When monoclinic Sr₂MnN₂O₈ (C2/m) is calculated with HSE, the unit cell volume (26 atoms) is 349.1 Å³.
We ran SevenNet-0 (machine-learned potential) on tetragonal BaPdAlSi₂ (I4̄m2) and found that its unit cell volume is 205.9 Å³ and its number of atoms in the cell is 10.
When tetragonal BaAgAu₂Zn (I4̄m2) is calculated with MACE-MPA-0 (machine-learned potential), the unit cell volume is 245.3 Å³ and the number of atoms in the cell is 10.
When tetragonal AuSiNS (I4/mmm) is calculated with r²SCAN+rVV10, the unit cell volume is 225.1 Å³ and the number of atoms in the cell is 16.
We ran r²SCAN on tetragonal Mn₂VGa₃ (P4/mmm) and found that its unit cell volume is 82.94 Å³, its number of formula units Z is 1 and its volume per atom is 13.82 Å³.
When Mg5ZnS6 (Cmmm) is calculated with GGA-PBEsol, the unit cell volume is 410.6 Å³ and the number of atoms in the cell is 24.
When hexagonal potassium antimonide is calculated with r²SCAN+rVV10, the unit cell volume (8 atoms) is 336.2 Å³ and the volume per atom is 42.02 Å³.
When SrCaPt2Ge2Si4 (Amm2) is calculated with HISS, the unit cell volume is 369.8 Å³ and the number of atoms in the cell is 20.
When NiPd11Tl4H3 (Pmmm) is calculated with r²SCAN, the unit cell volume is 268.3 Å³ and the number of atoms in the cell is 19.
We ran GGA-PBEsol on tetragonal AgScTe₂ (P4̄m2) and found that its unit cell volume (Z = 1) is 130.7 Å³.
When monoclinic Sc₆Pt₄AlGa (C2/m) is calculated with r²SCAN, the unit cell volume is 453.0 Å³, the number of formula units Z is 2 and the volume per atom is 18.87 Å³.
We ran r²SCAN on YZrTaO6 (Cc) and found that its unit cell volume (36 atoms) is 431.6 Å³.